First-principles data

Ni₂CrV₃P₆O₂₄ (P1) by r2SCAN+U shifted to the HSE06 gap -> long-wavelength refractive index 1.98, high-frequency relative permittivity 3.94, RI at 589 nm 1.69, long-wavelength birefringence 0.181, Δn at 589 nm 0.253, direct absorption edge (α = 1 μm⁻¹) 1.50 eV
Ga₄Y₃La (P4/mmm) by DFT-r2SCAN -> atomic volume 23.7 Å^3/atom
Co(0001) on In2O3(01−12) (corundum structure) by r2SCAN+rVV10 with HSE06 band edges -> electron injection barrier -0.350 eV
InZn₅Rh₆ (Immm) by DFT-r2SCAN -> modulus of rigidity 82.7 GPa, modulus of elasticity 217 GPa, Poisson's ratio 0.31, ρ 10.6 g cm⁻³, bulk modulus B 191 GPa, universal anisotropy 0.56
Zr6VAs2 (P-62m) by DFT-r2SCAN -> average QTAIM charge of Zr 0.89 e, average QTAIM charge of V -1.57 e, average QTAIM charge of As -1.88 e
Y₂Tl₃SbSe₆ (C2/m) by r2SCAN+rVV10 shifted to the HSE06 gap -> calculated optical absorption onset relative to E_g 0.73 eV, direct absorption edge (α = 10 μm⁻¹) 2.12 eV, optical absorption coefficient for vertical transitions at a wavelength of 589 nm 9.5 per μm, ideal PCE at 0.5 μm absorber thickness (direct transitions only) 13.9 %
InAu₃Ca₃ (Pnma) by DFT-r2SCAN -> Au 5d electron count per atom (filled states) 9.8, band center ε_5d − E_F of occupied Au states -4.80 eV, In 5s electron count per atom (filled states) 1.6, band center ε_5s − E_F of occupied In states -5.55 eV, In 5p electron count per atom (filled states) 3.0, band center ε_5p − E_F of occupied In states -2.21 eV
LaAuSb2 (P4/nmm) by DFT-r2SCAN -> resistivity ρ_a at T = 300 K 25 μΩ cm, resistivity parallel to c at 300 K 250 μΩ cm
Sn2BiSbTe5 (R3m) by r2SCAN+rVV10 (remark: without LO-TO splitting) -> maximum zone-center phonon frequency (no LO-TO splitting) 161 cm-1
Pd₆La₂B (R3̄m) by DFT-r2SCAN -> mean La Bader volume 18.7 Å3, mean Pd Bader volume 18.7 Å3, mean B Bader volume 7.8 Å3
RhMnLi₃O₆ (C2) by r2SCAN+U -> manganese electric field gradient (V_zz) -1.67 ×10²¹ V/m², η_Q(Mn) 0.59, magnitude of the Mn quadrupole coupling constant 13.4 MHz, maximum manganese nuclear quadrupole resonance (NQR) frequency 3.78 MHz, rhodium electric field gradient (V_zz) 15.7 ×10²¹ V/m², η_Q(Rh) 0.01
PtRh₃ (C2/m) by DFT-r2SCAN -> ε″ (interband, 3 eV) 15, ε″ (interband, 5 eV) 3.9
Sm3CuSnS7 (P63) by DFT-r2SCAN (remark: 4f levels left out) -> pressure derivative of the band gap 41.9 meV/GPa, calculated slope of E_g versus the natural logarithm of volume -2.46 eV, calculated derivative of the smallest direct gap with respect to ln V -2.46 eV, bulk modulus B 58.7 GPa
Al₂SnB₂O₆F₂ (I4₁/amd), Si dopant on a B site, in the growth that favours it most by r2SCAN with HSE06 band edges -> formation energy E_f of the defect with charge +1 for a Fermi level at the top of the valence band 0.66 eV, formation energy E_f of the defect with charge 0 for a Fermi level at the top of the valence band 3.00 eV, formation energy E_f of the defect with charge -1 for a Fermi level at the top of the valence band 6.16 eV
FeCa₂O₃Br (P4/nmm) by PBEsol+SOC (remark: not the ground state) -> electronic density of states near the Fermi level (within about 0.4 eV) 0.364 states/eV per atom, maximum spin magnetic moment on a single atom 3.444 μB, highest atom-resolved orbital moment m_L in absolute value 0.063 μB
PtMn₃Nb₂ (R3̄m) by r2SCAN+SOC -> orbital moment of Nb for a-axis magnetisation -0.001 μB, orbital moment of Mn for a-axis magnetisation 0.026 μB